Simulation summary

Calculations on P_i in orthorhombic zirconia (ZrO2) (Pca2_1, no. 29) (at the chemical potential limit most favorable to the defect) with r2SCAN with HSE06 band edges yield a formation energy at the VBM for charge state +5 of -9.56 eV, a formation energy at the VBM for charge state +4 of -6.14 eV, a formation energy at the VBM for charge state +1 of 2.17 eV, a formation energy at the VBM for charge state 0 of 6.47 eV and a formation energy at the VBM for charge state -1 of 9.77 eV. Calculations on cubic Fr2AgInF6 (Fm-3m, no. 225) with DFT (r2SCAN) yield an electron DOS effective mass of 0.41 m₀, an electron effective density of states (Nc) at 300 K of 6.5e+18 per cm³, an energy distance from the lowest conduction band to the next of 3.81 eV, a hole effective mass of 2.7 m₀, a valence band DOS mass of 12 m₀ and a 300 K effective density of valence-band states NV of 1e+21 per cm³. Calculations on crystalline Re3Os on amorphous HfSiO4 with r2SCAN with HSE06 band edges (remark: a learned potential made the glass; doubtful) yield a p-SBH of 4.092 eV. Calculations on electrons in the conduction band of monoclinic Ag2CdSiSe3S (Cm, no. 8) with r2SCAN+SOC yield an absolute Seebeck coefficient S(T = 300 K) at doping level N = 1e+18 cm⁻³ of -256 μV/K, an absolute Seebeck coefficient S(T = 300 K) at doping level N = 1e+19 cm⁻³ of -96 μV/K and an absolute Seebeck coefficient S(T = 300 K) at doping level N = 1e+20 cm⁻³ of -27 μV/K. Calculations on rhombohedral InCr(BO3)2 (R-3, no. 148) with Meep, on r2SCAN+U+rVV10 with the gap of HSE06 yield a wire-grid polarizer extinction ratio at 248 nm of 0.4 dB and a TM transmittance of the wire-grid polarizer at 248 nm of 99 %. Calculations on orthorhombic CaIrIn3 (Pnma, no. 62) with DFT (r2SCAN) yield a Ca-site Vzz of 2.24 ×10²¹ V/m², a calcium electric field gradient (EFG) asymmetry parameter of 0.63, a Ca quadrupolar coupling constant CQ (absolute value) of 2.21 MHz and a highest-frequency Ca NQR line of 0.454 MHz. Calculations on monoclinic Na3CrH7 (Cm, no. 8) with r2SCAN shifted to the HSE06 gap yield a refractive index extrapolated to infinite wavelength of 1.76, a high-frequency relative permittivity of 3.09, an index of refraction n for 589 nm light of 1.79, an optical birefringence (λ → ∞) of 0.065, a birefringence value (Δn) at λ = 589 nm of 0.069 and an Abbe number (νd) of 29. Calculations on Ca3Ru2O7 (Cmc21) (at 600 K) with DFT (r2SCAN) yield a cubic-to-harmonic force ratio in percent at classical thermal displacements of 24, a four-phonon percentage of the total scattering rate of heat-carrying phonons of 13 and a percentage contribution of tunneling to thermal conductivity of 26. With hybrid DFT (HSE06), we obtain for zinc-blende CdS (F-43m) a ΘD of 227 K. When CdS (P63mc) is measured, the Debye temperature is 219 K. Calculations on the (001) facet of orthorhombic potassium monophosphide (KP) (P2_12_12_1, no. 19) (K termination above P) with r2SCAN+rVV10 (remark: The ionisation energy lies outside the usual range, so it may be wrong) yield an empty surface state depth below EC of 0.55 eV and an azimuthally averaged tensile surface stress of 0.2 N/m. Calculations on the Sn_In–V_P complex in indium phosphide (InP) with DFT (r2SCAN) yield a metastable (+/2+) CTL above the VBM of 0.60 eV and a metastable (0/+) CTL above the VBM of 0.40 eV. Calculations on CaMnSn (P4/nmm) (on the lattice of CaRhSn) with MACE-MPA-0 (machine-learned potential) yield a lowest ω_opt(Γ) (< 0 if imaginary) of 49.64 1/cm.